First-principles data

Calculations on Cr at the Mn position in sodium permanganate (space group #14) (1 in 4) with DFT-HSE06 yield a lattice constant a of 6.021 Å, a lattice constant b of 8.614 Å, a lattice constant c of 8.914 Å, a mean distance from the doped site to its 4 nearest neighbours of 1.631 Å and a change in volume per atom of 0.442 %.
Calculations on MgCuAgZn<sub>6</sub> (space group #8) (-0.75% biaxial strain in the (010) plane) with DFT-r2SCAN yield a lattice constant a of 8.608 Å, a lattice constant b of 3.952 Å, a lattice constant c of 8.109 Å, a density of 7.492 g/cm³, a mean distance to the nearest neighbour of 2.638 Å and a shortest distance from Mg to its first shell of neighbours of 2.701 Å.